First-principles data

- ScAsSe3 (space group P21/m): DFT-PBEsol wavenumber of the lowest-lying optical phonon at the Brillouin zone centre (negative if imaginary) 52.42 cm⁻¹, linear CTE α_avg (300 K) 13.70 ×10⁻⁶ K⁻¹, heat-capacity-weighted average of the mode Grüneisen parameters at room temperature 0.909, constant-pressure heat capacity at room temperature 120.55 J/(mol K), entropy at 298.15 K 189.85 J/(mol K)
- CaIrO3 (space group R-3c): DFT-r2SCAN convex hull distance ΔE_hull 81 meV per atom, E_coh 5.36 eV atom⁻¹, total density of states (TDOS) at E_F 0.32 per eV per atom, bare linear specific-heat coefficient γ_b 3.70 mJ/(mol K²), density 8.09 g/cm3, ΔE_f with SOC -1.850 eV atom⁻¹
- chalcopyrite CuGaTe2: PET-OMAD-S (machine-learned potential) linear CTE α_avg (300 K) 8.524 ×10⁻⁶ K⁻¹, heat-capacity-weighted average of the mode Grüneisen parameters at room temperature 0.918, constant-pressure heat capacity at room temperature 96.64 J/(mol K), entropy at 298.15 K 164.04 J/(mol K) [measured: linear thermal expansion coefficient = 6.9 10⁻⁶/K]
- Ta2Cu (space group I4/mcm, tetragonal): DFT-r2SCAN convex hull distance ΔE_hull 35 meV per atom, E_coh 6.57 eV atom⁻¹, total density of states (TDOS) at E_F 0.62 per eV per atom, bare linear specific-heat coefficient γ_b 4.38 mJ/(mol K²), density 14.86 g/cm3, ΔE_f with SOC 0.022 eV atom⁻¹
- LiH2F3 (space group Pnma): r²SCAN+rVV10 C_V,m at 50 K 13.2 J/(mol K), C_V,m at 100 K 41.4 J/(mol K), C_V,m at 200 K 74.4 J/(mol K), C_V,m at 298 K 91.2 J/(mol K), C_V,m at 600 K 117.0 J/(mol K), C_V,m at 1000 K 132.0 J/(mol K)
- Fe4AuAl5 (space group P4/mmm, tetragonal): DFT-r2SCAN convex hull distance ΔE_hull 87 meV per atom, E_coh 4.23 eV atom⁻¹, total density of states (TDOS) at E_F 0.41 per eV per atom, bare linear specific-heat coefficient γ_b 9.7 mJ/(mol K²), density 7.10 g/cm3, ΔE_f with SOC -0.229 eV atom⁻¹
- CaMgCo2Ge2 (space group P-3m1, trigonal): DFT-r2SCAN convex hull distance ΔE_hull 81 meV per atom, E_coh 3.81 eV atom⁻¹, total density of states (TDOS) at E_F 0.47 per eV per atom, bare linear specific-heat coefficient γ_b 6.72 mJ/(mol K²), density 5.29 g/cm3
- Y4Rh3Au (space group P4/mmm, tetragonal): DFT-r2SCAN convex hull distance ΔE_hull 33 meV per atom, E_coh 5.39 eV atom⁻¹, total density of states (TDOS) at E_F 0.59 per eV per atom, bare linear specific-heat coefficient γ_b 11.04 mJ/(mol K²), density 8.63 g/cm3, ΔE_f with SOC -0.868 eV atom⁻¹
- K2TiH5 (space group P4/mmm, tetragonal), on the lattice of K2CrH5: PBEsol+DMFT electronic specific heat coefficient 19.696 mJ/(mol K²)
- Bi2Ge3Se6 (space group R3m, rhombohedral): r²SCAN+rVV10 convex hull distance ΔE_hull 78 meV per atom, E_coh 3.30 eV atom⁻¹, total density of states (TDOS) at E_F 0.16 per eV per atom, bare linear specific-heat coefficient γ_b 4.2 mJ/(mol K²), density 6.52 g/cm3, ΔE_f with SOC -0.218 eV atom⁻¹
- Hf5CoZn4 (space group P4/mmm): PBEsol+DMFT electronic specific heat coefficient 13.85 mJ/(mol K²)
- IrCu2Al4 (space group Cmmm, orthorhombic): DFT-r2SCAN wavenumber of the lowest-lying optical phonon at the Brillouin zone centre (negative if imaginary) 110.4 cm⁻¹, linear CTE α_avg (300 K) 9.930 ×10⁻⁶ K⁻¹, heat-capacity-weighted average of the mode Grüneisen parameters at room temperature 1.719, constant-pressure heat capacity at room temperature 160.02 J/(mol K), entropy at 298.15 K 187.32 J/(mol K)
- Ag7ZnGa2Sn2 (space group Cmmm, orthorhombic): DFT-r2SCAN convex hull distance ΔE_hull 101 meV per atom, E_coh 2.73 eV atom⁻¹, total density of states (TDOS) at E_F 0.33 per eV per atom, bare linear specific-heat coefficient γ_b 9.4 mJ/(mol K²), density 8.86 g/cm3, ΔE_f with SOC 0.080 eV atom⁻¹
- Co3Au3Sn2 (space group Pm, monoclinic), -2% uniaxial strain along [010]: PBEsol+DMFT electronic specific heat coefficient 40.944 mJ/(mol K²)
- VCuIn2 (space group P4/mmm, tetragonal): PBEsol+DMFT electronic specific heat coefficient 11.860 mJ/(mol K²)
- La4NiPdN4 (space group Cmmm, orthorhombic): PBEsol+DMFT electronic specific heat coefficient 0.71 mJ/(mol K²)